Compound; Space group; Method; Isochoric specific heat at 298 K [J/(g K)]
La₂YScSe₆; P2₁/c; r²SCAN+rVV10; 0.270